DFT results

We ran DFT (r2SCAN) on Pb6STe5 in C2/m and found that its shortest S–X distance (X in the first shell) is 3.057 angstrom and its first-shell S bond distance (max.) is 3.075 angstrom.